Simulation summary

compound  space group  functional  calculated monolayer energy gap [eV]
RhGeTe3  R-3  HSE  1.07